Simulation summary

[DFT-r2SCAN] MgSeO4 in I-4: cell volume (12 atoms) = 221.9 Å³
[DFT-r2SCAN] Na2ZnSiSe4 in I-42m: cell volume (Z = 2) = 363.7 Å³, volume per atom = 22.73 Å³